Simulation summary

FeCoB2 (Pmc21) | r2SCAN | volume 7.8 Å³ per atom
Al2HfO5 glass, copper interstitial, site-averaged | HSE06 (remark: this method missed its lab check; a learned potential made the glass; only 3 of 6 sites gave a value) | vertical level above valence band (charge +3 to +2) 1.43 eV | vertical level below conduction band (charge +3 to +2) 4.35 eV